Simulation summary

Na4Pd2O [#129]
functional: phonons alone in PBEsol, at 300 K
electron λ_mfp(300 K): 22.6 nm